First-principles data

crystal, symmetry, method, interband part of Im ε(ω) at a photon energy of 3 eV, interband part of Im ε(ω) at a photon energy of 5 eV
YCmO4, R-3m, r2SCAN, 2.6, 1.9